DFT results

r2SCAN predicts that Ti3GaN [Pm-3m, #221] has a total magnetic moment of 0.00 μB per formula unit.
r2SCAN gives Co4InGe6 [I-42m, #121] a total magnetic moment of 0.00 μB per formula unit.
PBE gives MnFe2CoNi2 [P2/m, #10] (remark: another spin order may be lower) a total magnetic moment of 11.79 μB per formula unit.
r2SCAN+rVV10 predicts that TlPaS3 [Fd-3m, #227] has a total magnetic moment of 0.00 μB per formula unit.
r2SCAN+rVV10 predicts that RaSeS [P4/mmm, #123] has a total magnetic moment of 0.00 μB per formula unit.
r2SCAN gives Pr4InGe3 [Pmm2] (remark: 4f moments left out; the magnetic order is undecided) a total magnetic moment of 0.10 μB per formula unit.
PBE+U predicts that EuCuP2 [Pnma, #62] has a total magnetic moment of 0.00 μB per formula unit.
r2SCAN+U predicts that Rb3CePu2O9 [Cm, #8] has a total magnetic moment of 0.00 μB per formula unit.
LDA+SOC predicts that Co5As [Cmmm, #65] (remark: another spin order may be lower) has a total magnetic moment of 5.36 μB per formula unit.
r2SCAN predicts that Si3O4F4 [I4/mcm, #140] has a total magnetic moment of 0.00 μB per formula unit.
HSEsol predicts that SrLa2Ta2N6 [I4/mmm, #139] has a total magnetic moment of 0.00 μB per formula unit.
r2SCAN+U predicts that BaFeF6 [R-3m, #166] has a total magnetic moment of 4.0 μB per formula unit.
r2SCAN predicts that Rb2Ti2O5 [R32, #155] has a total magnetic moment of 0.00 μB per formula unit.
PBE predicts that TaV2MoS6 [R3, #146] (remark: not the ground state) has a total magnetic moment of 3.08 μB per formula unit.
r2SCAN gives La4CoAg3 [P4/mmm] a total magnetic moment of 0.00 μB per formula unit.
HSEsol gives half-Heusler ScPtSb a total magnetic moment of 0.00 μB per formula unit.